Q: What does r2SCAN+U give for MnGaF5·2H2O (Imma)?
A: The volume of the unit cell is 534.0 Å³ and the number of formula units Z is 4.

Task: estimate the r2SCAN+rVV10 result for CaCuScTe3 (Cmcm).
Answer: volume of the unit cell (Z = 4) 629.0 Å³ and volume per atom 26.21 Å³

Q: What does PET-OMAD-S (machine-learned potential) give for Cd2TiSnO6 (R3, rhombohedral)?
A: The volume of the unit cell (hexagonal axes) is 371.9 Å³ and the number of formula units Z is 3.

Task: estimate the rev-vdW-DF2 result for SiN2S3O14 (P321, trigonal).
Answer: volume of the unit cell 301.2 Å³, number of atoms in the cell 20 and volume per atom 15.06 Å³

Task: estimate the GGA-PBEsol result for CeZnCuO4 (I4mm, tetragonal).
Answer: volume of the unit cell 166.5 Å³, number of atoms in the cell 14 and volume per atom 11.89 Å³

Task: estimate the GGA-PBEsol result for Cu2In3Sn2 (C2/m, monoclinic).
Answer: volume of the unit cell 296.8 Å³ and number of atoms in the cell 14

Q: What does GGA-PBEsol give for Nb5Pt3 (P-4m2)?
A: The volume of the unit cell (8 atoms) is 131.9 Å³.

Task: estimate the r2SCAN+D4 result for (P3N3Br6)(Br2) (P1, triclinic).
Answer: volume of the unit cell (14 atoms) 415.5 Å³

Q: What does r2SCAN+SOC give for Sc4Pt2CuZn (C2/m, monoclinic)?
A: The volume of the unit cell (Z = 2) is 281.2 Å³.

Task: estimate the r²SCAN result for YAu3Ga3 (P2_1/m, monoclinic).
Answer: volume of the unit cell 264.6 Å³ and number of formula units Z 2

Task: estimate the r²SCAN result for MoW5Al8 (Cmmm, orthorhombic).
Answer: volume of the unit cell 427.5 Å³ and number of formula units Z 2

Q: What does r2SCAN+rVV10 give for BaLaF5 (P21/m)?
A: The volume of the unit cell (14 atoms) is 217.8 Å³.

Q: What does r2SCAN0 give for cubic InP (F-43m, cubic)?
A: The volume of the unit cell (Z = 4) is 202.7 Å³.

Task: estimate the r²SCAN result for Pd6PH2 (Pmma, orthorhombic).
Answer: volume of the unit cell 220.1 Å³ and number of atoms in the cell 18

Q: What does r2SCAN+rVV10 give for ordered In0.5Al0.5S (C2/m, monoclinic)?
A: The volume of the unit cell is 399.0 Å³ and the number of atoms in the cell is 16.

Task: estimate the r²SCAN result for NaZr2AsTe2 (R-3m, rhombohedral).
Answer: volume of the unit cell (hexagonal axes) 455.1 Å³, number of formula units Z 3 and volume per atom 25.28 Å³

Task: estimate the GGA-PBEsol result for Ga3AlAs2Sb2 (Cmm2).
Answer: volume of the unit cell 410.1 Å³, number of formula units Z 2 and volume per atom 25.63 Å³

Task: estimate the MACE-MPA-0+D3(BJ) (machine-learned potential) result for CsTlBrF2 (Imm2).
Answer: volume of the unit cell (Z = 4) 556.1 Å³ and volume per atom 27.80 Å³

Q: What does MACE-MPA-0+D3(BJ) (machine-learned potential) give for CdZn3S4 (P-43m)?
A: The volume of the unit cell is 166.5 Å³ and the number of formula units Z is 1.

Task: estimate the GGA-PBEsol result for ordered InAs0.25Sb0.75 (I222, orthorhombic).
Answer: volume of the unit cell 410.2 Å³, number of atoms in the cell 16 and volume per atom 25.64 Å³

Q: What does SevenNet-l3i5 (machine-learned potential) give for Pb2SeTe (R-3m, rhombohedral)?
A: The volume of the unit cell (hexagonal axes) is 784.2 Å³ and the number of formula units Z is 6.

Q: What does vdW-DF-cx give for Ba3LaTl2Pb6 (P-3m1)?
A: The volume of the unit cell is 413.6 Å³ and the number of atoms in the cell is 12.

Task: estimate the r²SCAN result for NdRuSi (P4/nmm, tetragonal).
Answer: volume of the unit cell (6 atoms) 123.7 Å³

Task: estimate the r²SCAN result for Sr2Sb2O2S3 (C2/m, monoclinic).
Answer: volume of the unit cell 396.2 Å³, number of formula units Z 2 and volume per atom 22.01 Å³

Task: estimate the TM result for Ir2ZnGa (Fm-3m).
Answer: volume of the unit cell 216.6 Å³ and number of formula units Z 4

Task: estimate the r²SCAN result for Sc4PtCu3 (R-3m, rhombohedral).
Answer: volume of the unit cell (hexagonal axes) 410.9 Å³ and number of formula units Z 3

Q: What does PET-OMAD-S (machine-learned potential) give for cubic Rb2SiF6 (Fm-3m, cubic)?
A: The volume of the unit cell is 599.3 Å³, the number of atoms in the cell is 36 and the volume per atom is 16.65 Å³.

Task: estimate the GGA-PBEsol result for AuIn3As2Se2 (P-4m2, tetragonal).
Answer: volume of the unit cell (Z = 1) 221.7 Å³ and volume per atom 27.71 Å³

Task: estimate the r2SCAN+rVV10 result for EuPdHg2 (Cmcm, orthorhombic).
Answer: volume of the unit cell 360.0 Å³ and number of formula units Z 4

Q: What does r²SCAN give for Ba2CuInS4 (P2_1/c, monoclinic)?
A: The volume of the unit cell (Z = 4) is 874.9 Å³.

Task: estimate the TM result for Cs2NaLiSe2 (P-4m2, tetragonal).
Answer: volume of the unit cell 183.3 Å³ and number of atoms in the cell 6

Q: What does r²SCAN give for La6IrGa2 (P-62m, hexagonal)?
A: The volume of the unit cell is 263.2 Å³ and the number of formula units Z is 1.